First-principles data

Crystal & Space group & Functional & Remark & Result \\
\hline
vanadium(III) oxyfluoride & Pmn2$_{1}$, No. 31 & r2SCAN+U & has imaginary modes & phonon ω$_{min}$ (imaginary modes negative) -174 1/cm; frequency of the highest phonon mode 740 1/cm; highest zone-centre LO frequency 736 1/cm \\
Cd1 Pr1 Tl1 & P6$_{3}$/mmc, No. 194 & DFT-r2SCAN & has imaginary modes & phonon ω$_{min}$ (imaginary modes negative) -76 1/cm; frequency of the highest phonon mode 154 1/cm \\